DFT results

- Ge2Si3 [Imma], +2% biaxial strain in the (010) plane, other dimensions held: r²SCAN mean NN distance 2.407 angstrom, shortest Si–X distance (X in the first shell) 2.384 angstrom, distance from Si to its farthest first-shell neighbor 2.440 angstrom
- niobium monoxide [Pm-3m, cubic], +1.5% uniaxial strain along [111], other dimensions held: r²SCAN mean NN distance 2.119 angstrom, shortest O–X distance (X in the first shell) 2.119 angstrom, distance from O to its farthest first-shell neighbor 2.119 angstrom
- NiW [P4/mmm, tetragonal], on the lattice of WIr: r²SCAN mean NN distance 2.766 angstrom, mean distance d_avg of the 12 nearest atoms from the Ni site 2.766 angstrom
- Al4YMg(10-10) surface [P-3m1, trigonal], 14.3 Å film: r²SCAN mean NN distance 2.828 angstrom, distance between the top and bottom atomic planes of the slab 12.93 angstrom, shortest interatomic distance 2.603 angstrom
- Sn7CdO8 [Pmm2, orthorhombic], sheet, 1 layer: r2SCAN+rVV10 mean NN distance 2.161 angstrom, z_max − z_min of the atomic positions 2.523 angstrom, length of lattice vector a 4.072 angstrom, b lattice parameter 14.16 angstrom
- lanthanum hafnate [Fd-3m, cubic], on the lattice of Lu2Hf2O7: r²SCAN mean NN distance 2.086 angstrom, mean distance d_avg of the 8 nearest atoms from the La site 2.447 angstrom
- Al4Ga3InAs8 [R3m, rhombohedral], on the lattice of InGa3Al4P8: GGA-PBEsol mean NN distance 2.373 angstrom, mean distance d_avg of the 4 nearest atoms from the As site 2.387 angstrom
- Ni5As2 [Ibam], (110) surface, 10.3 Å film: r²SCAN mean NN distance 2.346 angstrom, distance between the top and bottom atomic planes of the slab 9.117 angstrom, shortest interatomic distance 2.301 angstrom
- Cu4Pt2Co(010) surface [Immm, orthorhombic], 5.4 Å film: r²SCAN mean NN distance 2.506 angstrom, distance between the top and bottom atomic planes of the slab 3.765 angstrom, shortest interatomic distance 2.485 angstrom
- hcp Co [P63/mmc], +1.5% shear strain between [1-100] and [0001]: GGA-PBEsol mean NN distance 2.422 angstrom, shortest Co–X distance (X in the first shell) 2.422 angstrom, distance from Co to its farthest first-shell neighbor 2.458 angstrom
- Cu2TiCaGe [I-4m2, tetragonal], on the lattice of CaTiIr2Ge: r²SCAN mean NN distance 2.638 angstrom, mean distance d_avg of the 5 nearest atoms from the Cu site 2.549 angstrom
- Zn2Cu2CaBa [P-3m1, trigonal], on the lattice of BaCaAg2Zn2: r²SCAN mean NN distance 2.925 angstrom, mean distance d_avg of the 3 nearest atoms from the Cu site 2.691 angstrom